Simulation summary

We ran r2SCAN+rVV10 on orthorhombic Sr₃SnBi₃ (Pnma) and found that its average QTAIM charge of Sr is 1.39 e, its average QTAIM charge of Sn is -0.04 e and its average QTAIM charge of Bi is -1.37 e.
When a neutral aluminum-on-gold antisite defect in trigonal Au₃Ag₇Al (P3) (33-atom simulation cell) is calculated with DFT (r2SCAN), the mean outward displacement of first-shell atoms from the defect site is -0.058 Å and the maximum displacement of a host atom from its unrelaxed position is 0.240 Å.